Calculated properties

| Compound | Symmetry | Method | Remark | Result |
|---|---|---|---|---|
| FrY2F7 | #65 | r2SCAN meta-GGA | - | unit cell volume 359.6 Å³; number of formula units Z 2 |
| LiFeSe2 | #122 | DFT (PBEsol) | not the ground state | conventional cell volume (Z = 4) 333.8 Å³ |